DFT results

SrPt2Bi4 [P42/mnm]; r2SCAN+rVV10; interband ε2 (0.5 eV) 48; interband ε2 (0.75 eV) 54; interband ε2 (1 eV) 43; interband ε2 (1.25 eV) 33; interband ε2 (1.5 eV) 32; interband ε2 (2 eV) 23
HfTaSi [I4/mmm]; r²SCAN; interband ε2 (0.5 eV) 38; interband ε2 (0.75 eV) 31; interband ε2 (1 eV) 30; interband ε2 (1.25 eV) 29; interband ε2 (1.5 eV) 28; interband ε2 (2 eV) 21
CuAg2In2 [C2/c]; r²SCAN; interband ε2 (3 eV) 7.0; interband ε2 (5 eV) 2.7
InCuLa$_{2}$ [Fm-3m, No. 225]; r²SCAN; interband ε2 (3 eV) 10; interband ε2 (5 eV) 6.2
AlAuAg$_{2}$ [P4/nmm, No. 129]; r²SCAN; interband ε2 (0.5 eV) 54; interband ε2 (0.75 eV) 31; interband ε2 (1 eV) 37; interband ε2 (1.25 eV) 31; interband ε2 (1.5 eV) 19; interband ε2 (2 eV) 16
In$_{2}$Zn$_{3}$La$_{3}$ [Cmcm, No. 63]; r²SCAN; interband ε2 (0.5 eV) 63; interband ε2 (0.75 eV) 43; interband ε2 (1 eV) 31; interband ε2 (1.25 eV) 30; interband ε2 (1.5 eV) 28; interband ε2 (2 eV) 22
Ga$_{4}$Pd$_{3}$La$_{2}$Ge [P-4m2, No. 115]; r²SCAN; interband ε2 (3 eV) 8.9; interband ε2 (5 eV) 7.4
SnMgTb [I4/mmm, No. 139]; r²SCAN; interband ε2 (3 eV) 15; interband ε2 (5 eV) 7.7
CaPt4Ga6 [P-6m2]; r²SCAN; interband ε2 (0.5 eV) 107; interband ε2 (0.75 eV) 75; interband ε2 (1 eV) 42; interband ε2 (1.25 eV) 37; interband ε2 (1.5 eV) 27; interband ε2 (2 eV) 15
GaCu$_{2}$La$_{2}$ [Immm, No. 71]; r²SCAN; interband ε2 (0.5 eV) 63; interband ε2 (0.75 eV) 47; interband ε2 (1 eV) 39; interband ε2 (1.25 eV) 38; interband ε2 (1.5 eV) 35; interband ε2 (2 eV) 21
Y$_{3}$BS$_{2}$ [Fddd, No. 70]; r²SCAN; interband ε2 (3 eV) 5.5; interband ε2 (5 eV) 6.1
RhMo$_{2}$Ti$_{8}$ [C2/m, No. 12]; r²SCAN; interband ε2 (0.5 eV) 92; interband ε2 (0.75 eV) 55; interband ε2 (1 eV) 43; interband ε2 (1.25 eV) 39; interband ε2 (1.5 eV) 34; interband ε2 (2 eV) 24